DFT results

Task: estimate the r²SCAN result for a neutral Nb vacancy in Nb2Se3 (P21/m) (site 2e at 0.32 0.25 0.5, Nb-rich).
Answer: formation enthalpy 1.9 eV

Task: estimate the SevenNet-0 (machine-learned potential) result for a neutral Sb-site vacancy in tetragonal ordered GaP0.75Sb0.25 (I-42m) (pure-element reservoirs, 32-atom supercell).
Answer: formation enthalpy 2.0 eV

Q: What does MACE-MPA-0 (machine-learned potential) give for a neutral Cu-site vacancy (14-fold site) in tetragonal MgTiCu4 (P4/mmm) (pure-element reservoirs, 24-atom supercell)?
A: The formation enthalpy is 1.3 eV.

Q: What does r²SCAN give for a neutral Pd-site vacancy in orthorhombic ScPdZn (Cmcm) (Pd-rich regime)?
A: The formation enthalpy is 2.4 eV.

Q: What does HSE06 give for a neutral La interstitial in LaNi3Cu2 (P6/mmm) (36-atom cell, from the pure elements) (remark: doubtful: it includes the strain energy of another functional's geometry)?
A: The formation enthalpy is 0.2 eV.

Q: What does r²SCAN give for a neutral Zn vacancy in L12 Pt3Zn (Pm-3m) (Zn-rich)?
A: The formation enthalpy is 2.1 eV.

Q: What does vdW-DF-cx give for a neutral P self-interstitial in hexagonal PdMoP2 (P63/mmc) (pure-element reservoirs, 32-atom supercell) (remark: doubtful: it includes the strain energy of another functional's geometry)?
A: The formation enthalpy is 2.4 eV.

Q: What does r²SCAN give for a neutral O vacancy in wurtzite BeO (P63mc) (O-rich)?
A: The formation enthalpy is 8.0 eV.